According to r2SCAN+rVV10, NaPaI$_{4}$ (space group C2/m) has a hole mass (along b) of 1.7 m_e.
At the r2SCAN level, NiAs-type BaO (space group P63/mmc) shows a highest phonon frequency of 432 cm-1, a mean phonon frequency of 175 cm-1, a Debye temperature of the mean phonon frequency of 336 K, a widest phonon gap of 0 cm-1, a zero point energy of 32.6 meV/atom and an isochoric specific heat at 298 K of 0.302 J/(g K). As measured, BaO (NaCl type, Fm-3m) has a Debye temperature of 291 K (from elastic constants).